First-principles data

At the DFT (r2SCAN) level, FeCoZrGa metallic glass (atomic ratio Fe:Co:Zr:Ga = 59:21:13:7) (remark: a learned potential made the glass) shows a mass density (ρ) of 7.735 g cm⁻³, an average atomic coordination of 12.49, an average bond length d_avg of 2.666 Å and a formation energy of 0.000 eV atom⁻¹.
At the r²SCAN+rVV10 level, Fr₆I₂Br₃ (C2/m, monoclinic) shows a total spin moment (SOC included) of 0.94 μB per formula unit.
According to hybrid DFT (HSE06), BiSbPo₃ (R3m, rhombohedral) has a calculated band-gap energy of 0.05 eV.
At the DFT (r2SCAN) level, W₂RhB₂ (P4/mbm, tetragonal) shows an EFG V_zz (W) of 16.9 ×10²¹ V/m², a η_Q(W) of 0.26, an EFG V_zz (Rh) of -2.89 ×10²¹ V/m², a η_Q(Rh) of 0.00, an EFG V_zz (B) of 0.06 ×10²¹ V/m² and a η_Q(B) of 0.96.
At the r²SCAN + SOC level, α-zirconium diiodide (remark: The undoped crystal's own electrons and holes change the coefficient by 10 μV/K or more up to 10¹⁸ per cm³ at 300 K, up to 10²⁰ at 600 K and up to 10²⁰ at 900 K, and the second set's often at heavier doping and lower temperature too. Those values, of which some even have their sign reversed, hang on the gap, and on giving electrons and holes the same relaxation time. r2SCAN usually makes a gap too narrow) shows an intrinsic Seebeck coefficient at 600 K of -36 uV/K and an intrinsic Seebeck coefficient at 900 K of -48 uV/K.
At the r²SCAN+rVV10 level, Ba₂Mg₂P₃ (C2/m, monoclinic) (600 K) shows a median mean free path of heat carriers of 26 nm, a median heat-carrier speed of 2.6 km s⁻¹ and a median τ of heat-carrying phonons of 9.8 ps.
According to DFT (r2SCAN), ScCoSn₃ (Cmmm, orthorhombic) has a Co quadrupolar coupling magnitude of 20.8 MHz and a maximum cobalt nuclear quadrupole resonance (NQR) frequency of 4.46 MHz.
According to r²SCAN+rVV10, Tl3Sm3HfS8 (R-3m) (remark: 4f levels left out) has a hull distance of 31 meV atom⁻¹, a calculated density of 6.03 g cm⁻³ and a formation energy E_f calculated with spin–orbit coupling (SOC) of -1.680 eV atom⁻¹.
At the DFT (r2SCAN) level, Nb₅N₆ (P6₃/mcm, hexagonal) shows a formation energy of -1.28 eV atom⁻¹.
According to DFT (r2SCAN), Mo2Ni6Ir (Fmmm) has an average Bader volume per Mo atom of 12.7 Å³, an average Bader volume per Ni atom of 11.1 Å³ and an average Bader volume per Ir atom of 16.3 Å³.
According to r²SCAN+rVV10, Y4Bi2AsP (P2/m) has a PDOS(E_F) of yttrium 4d orbitals per eV per atom of Y of 0.17, a PDOS(E_F) of bismuth 6s orbitals per eV per atom of Bi of 0.001, a PDOS(E_F) of bismuth 6p orbitals per eV per atom of Bi of 0.16, a PDOS(E_F) of arsenic 4s orbitals per eV per atom of As of 0.001, a PDOS(E_F) of arsenic 4p orbitals per eV per atom of As of 0.064 and a PDOS(E_F) of phosphorus 3p orbitals per eV per atom of P of 0.057.
At the DFT (r2SCAN) level, TiRhPtAl (I4̄m2, tetragonal) shows an EFG V_zz (Ti) of -0.37 ×10²¹ V/m², a η_Q(Ti) of 0.00, a Ti quadrupolar coupling magnitude of 2.21 MHz, a maximum titanium nuclear quadrupole resonance (NQR) frequency of 0.473 MHz, an EFG V_zz (Rh) of -3.56 ×10²¹ V/m² and a η_Q(Rh) of 0.00.